{"compound": "In1 O12 P2 S1 Ta1", "space_group": "Cc", "system": "point defect Sn_In, at the allowed chemical potentials that minimize its formation energy", "method": "r2SCAN with HSE06 band edges", "formation energy at the VBM for charge state +1 [eV]": -2.98, "formation energy at the VBM for charge state 0 [eV]": 0.61, "formation energy at the VBM for charge state -1 [eV]": 5.53}
{"compound": "TiNiZnIn", "space_group": "F-43m", "method": "DFT (r2SCAN)", "atomic volume [Å³ per atom]": 15}
{"compound": "Au3 Ir1 Sr6", "space_group": "P2₁/c", "method": "DFT (r2SCAN)", "nearest-neighbour bond length d(Sr–Ir) [angstrom]": 2.89, "nearest-neighbour bond length d(Sr–Au) [angstrom]": 3.09}
{"compound": "Fe1 Si2 Ti1", "space_group": "Pbam", "method": "DFT (r2SCAN)", "interband contribution to ε_2 at 0.5 eV": 76, "interband contribution to ε_2 at 0.75 eV": 42, "interband contribution to ε_2 at 1 eV": 32, "interband contribution to ε_2 at 1.25 eV": 25, "interband contribution to ε_2 at 1.5 eV": 23, "interband contribution to ε_2 at 2 eV": 19}
{"compound": "Np1 O6 Sc1 Sr1", "space_group": "P-31c", "method": "r2SCAN shifted to the HSE06 gap with spin–orbit coupling", "n_⊥c (λ = 589 nm)": 2.15, "refractive index along the c axis at 589 nm": 1.96}
{"compound": "Ni12InSb3", "space_group": "P4/mmm", "method": "DFT (r2SCAN)", "interband contribution to ε_2 at 3 eV": 8.8, "interband contribution to ε_2 at 5 eV": 8.7}
{"compound": "Zr₂InN MAX phase", "method": "DFT (r2SCAN)", "logarithmic average phonon frequency ω_log in r2SCAN [meV]": 21.0, "clean-limit London penetration depth (r2SCAN) [nm]": 63, "ξ_0 (clean limit, r2SCAN) [nm]": 963, "λ_ep⟨(ħω)²⟩ with the r²SCAN functional [meV²]": 359}
{"compound": "Nb1 Ru1 Te1", "space_group": "R-3m", "method": "r2SCAN+rVV10", "worst-axis ρ_0λ [×10⁻¹⁶ Ω m²]": 140}
{"compound": "K3 Li1 Na2 O6 Te1", "space_group": "Cc", "system": "p-type carriers", "method": "r2SCAN with spin–orbit coupling", "remark": "The holes are so heavy that they may hop rather than move in bands, which the calculation assumes", "absolute Seebeck coefficient S(T = 300 K) at doping level N = 1e+18 cm⁻³ [μV K⁻¹]": 752, "absolute Seebeck coefficient S(T = 300 K) at doping level N = 1e+19 cm⁻³ [μV K⁻¹]": 553, "absolute Seebeck coefficient S(T = 300 K) at doping level N = 1e+20 cm⁻³ [μV K⁻¹]": 356, "absolute Seebeck coefficient S(T = 300 K) at doping level N = 1e+21 cm⁻³ [μV K⁻¹]": 164}
{"compound": "Ba2 Bi2 O5", "space_group": "P2₁/c", "system": "point defect Va_Ba, at the allowed chemical potentials that minimize its formation energy", "method": "r2SCAN with HSE06 band edges", "formation energy at the VBM for charge state -2 [eV]": 3.90}
{"compound": "crystalline HfWC₂/a-Al₂O₃ interface, interfacial oxygen 7 nm⁻²", "method": "r2SCAN with HSE06 band edges", "remark": "a learned potential made the glass; doubtful", "Φ_Bp [eV]": 3.712}
{"compound": "C1 Sb1 Si1 Y4", "space_group": "Cmcm", "method": "DFT (r2SCAN)", "worst-axis ρ_0λ [×10⁻¹⁶ Ω m²]": 31.6}